Calculated properties

When Au₆Mg in P4/mmm, No. 123 is calculated with r²SCAN, the unit cell volume (7 atoms) is 131.3 Å³. We ran GGA-PBEsol on ZnCdSe₂ in P6₃mc, No. 186 and found that its conventional cell volume is 201.9 Å³ and its number of formula units Z is 2. When AlNi₁₂P₃ in P4/mmm, No. 123 is calculated with HISS, the unit cell volume is 163.4 Å³ and the number of formula units Z is 1. When BaCa3Se4 in Imma is calculated with HSE, the unit cell volume (32 atoms) is 931.1 Å³. We ran PET-OMat-S (machine-learned potential) on PdCo₃ in R-3m, No. 166 and found that its cell volume V (hexagonal axes) is 146.1 Å³ and its number of atoms in the cell is 12. When SnMg₂GeO₆ in R3, No. 146 is calculated with MACE-MPA-0 (machine-learned potential), the volume of the conventional unit cell (hexagonal axes) is 320.6 Å³ and the number of formula units Z is 3. When KSrPd2H4 in P4/mmm is calculated with r²SCAN, the unit cell volume is 112.3 Å³ and the number of formula units Z is 1. We ran MACE-MPA-0 (machine-learned potential) on SiGe in P-6m2, No. 187 and found that its conventional cell volume is 87.35 Å³ and its number of formula units Z is 2. When ordered CaTe₀.₅Se₀.₅ in P4/nmm, No. 129 is calculated with GGA-PBEsol, the unit-cell volume (16 atoms) is 454.1 Å³ and the volume per atom is 28.38 Å³. When AlCu₇ in Fm-3m, No. 225 is calculated with vdW-DF3-opt1, the unit cell volume is 373.1 Å³ and the number of formula units Z is 4. We ran r²SCAN on ordered Ge₀.₅Si₀.₅O₂ in P3₁21, No. 152 and found that its unit cell volume (18 atoms) is 234.5 Å³. When AlGaPd₂Cd₄ in P-6m2, No. 187 is calculated with r²SCAN, the unit-cell volume is 148.0 Å³ and the number of formula units Z is 1.